| Formula | Symmetry | Functional | Net magnetic moment [μB per atom] |
|---|---|---|---|
| Cu2Rh2Fe | R-3m | r²SCAN | 0.99 |
| Ta4Ni2S7O5 | Amm2 | optB88-vdW | 0.05 |